Computed values

crystal & space group & functional & result \\
\hline
TlAgSnF$_6$ & P312, No. 149 & r2SCAN & mean Bader basin volume (Tl) 32.4 Å³; mean Bader basin volume (Ag) 21.7 Å³; mean Bader basin volume (Sn) 9.4 Å³; mean Bader basin volume (F) 17.0 Å³ \\
C12H8ClNO2S2 & P-1 & r2SCAN+rVV10 & mean Bader basin volume (C) 10.6 Å³; mean Bader basin volume (H) 6.3 Å³; mean Bader basin volume (O) 15.4 Å³; mean Bader basin volume (N) 7.1 Å³; mean Bader basin volume (S) 24.2 Å³; mean Bader basin volume (Cl) 28.9 Å³ \\
MgTiCoPt & F-43m & r2SCAN & mean Bader basin volume (Mg) 5.0 Å³; mean Bader basin volume (Ti) 9.8 Å³; mean Bader basin volume (Co) 16.6 Å³; mean Bader basin volume (Pt) 26.9 Å³ \\
HfNiPd2 & P4/mmm & r2SCAN & mean Bader basin volume (Hf) 12.3 Å³; mean Bader basin volume (Ni) 13.1 Å³; mean Bader basin volume (Pd) 16.9 Å³ \\
Sc$_2$Pt$_3$AuSi$_4$ & P$\bar{4}$m2, No. 115 & r2SCAN & mean Bader basin volume (Sc) 11.8 Å³; mean Bader basin volume (Pt) 25.4 Å³; mean Bader basin volume (Au) 21.0 Å³; mean Bader basin volume (Si) 11.4 Å³ \\
ScNbGaC & P$\bar{6}$m2, No. 187 & r2SCAN & mean Bader basin volume (Sc) 10.6 Å³; mean Bader basin volume (Nb) 14.0 Å³; mean Bader basin volume (Ga) 23.6 Å³; mean Bader basin volume (C) 13.6 Å³ \\
Ca$_6$Au$_5$ & Immm, No. 71 & r2SCAN & mean Bader basin volume (Ca) 15.1 Å³; mean Bader basin volume (Au) 38.0 Å³ \\
CaCuZn$_4$ & Pmma, No. 51 & r2SCAN & mean Bader basin volume (Ca) 13.9 Å³; mean Bader basin volume (Cu) 15.5 Å³; mean Bader basin volume (Zn) 18.1 Å³ \\